Computed values

At the r2SCAN+rVV10 level, Ba(BrO3)2 (barium bromate) (space group Fdd2, no. 43) shows a conventional cell volume of 1266 Å³ and a number of atoms in the cell of 72. According to r2SCAN, Zr4Si4As2SeS (space group P4mm, no. 99) has a conventional cell volume of 215.8 Å³ and a number of formula units Z of 1. According to r2SCAN, RuTm3 (space group Pnma, no. 62) has a conventional cell volume (16 atoms) of 398.1 Å³. At the PBEsol level, SnScSbS4 (space group I-4m2) shows a conventional cell volume (Z = 2) of 319.7 Å³. At the PBEsol level, Ni7PtSi4 (space group I-42m) shows a conventional cell volume of 300.3 Å³ and a number of atoms in the cell of 24. According to PET-OMAD-S (machine-learned potential), diyttrium carbide electride has a conventional cell volume (hexagonal axes, Z = 3) of 200.2 Å³ and a volume per atom of 22.24 Å³. According to r2SCAN+SOC, InAl3 (space group Cmmm) has a conventional cell volume of 148.1 Å³ and a number of atoms in the cell of 8. At the r2SCAN+rVV10 level, Rb2PtAs2 (space group Cmcm) shows a conventional cell volume of 598.0 Å³ and a number of atoms in the cell of 20. According to r2SCAN, Cr3Cu3S4I4 (space group R3m, no. 160) has a conventional cell volume (hexagonal axes, Z = 3) of 939.5 Å³. At the LAK level, rock-salt scandium mononitride shows a conventional cell volume (Z = 4) of 93.57 Å³ and a volume per atom of 11.70 Å³. At the PET-OMAD-S (machine-learned potential) level, Ru2Ir2CuAl3 (space group R-3m) shows a conventional cell volume (hexagonal axes, Z = 3) of 314.1 Å³. At the r2SCAN level, SnAgPdRh (space group F-43m, no. 216) shows a conventional cell volume (16 atoms) of 260.3 Å³. At the r2SCAN level, Ti4FeCd (space group P4/mmm) shows a conventional cell volume (Z = 1) of 96.66 Å³ and a volume per atom of 16.11 Å³. At the SevenNet-l3i5 (machine-learned potential) level, PdAu (space group P4/nmm) shows a conventional cell volume of 66.95 Å³, a number of atoms in the cell of 4 and a volume per atom of 16.74 Å³. At the PET-OMat-S (machine-learned potential) level, LiMgSb (space group P63mc) shows a conventional cell volume (6 atoms) of 147.8 Å³. At the HSE06 level, kotoite-type cobalt orthoborate shows a conventional cell volume (22 atoms) of 209.2 Å³. According to r2SCAN, Mg13GeO12 (space group R-3m, no. 166) has a conventional cell volume (hexagonal axes, Z = 6) of 1552 Å³. According to PBE, Al4NiPtIrRu (space group Pmmm, no. 47) has a conventional cell volume of 107.7 Å³ and a number of atoms in the cell of 8. At the r2SCAN level, Al4Cu3Co (space group P4/mmm, no. 123) shows a conventional cell volume of 100.1 Å³ and a number of formula units Z of 1. According to PBEsol+D3(BJ), CdPbSSe (space group P-6m2, no. 187) has a conventional cell volume of 243.9 Å³ and a number of atoms in the cell of 8. According to r2SCAN, KMg(SO4)F (space group P63) has a conventional cell volume (16 atoms) of 201.8 Å³. According to r2SCAN, Y2Mg3 (space group P4/mmm, no. 123) has a conventional cell volume (Z = 2) of 266.8 Å³. According to LDA, MgLiBN2 (space group I-4m2, no. 119) has a conventional cell volume (10 atoms) of 122.4 Å³. According to PBE, Co3Rh3VAs4 (space group P-6m2, no. 187) has a conventional cell volume of 155.1 Å³ and a number of atoms in the cell of 11.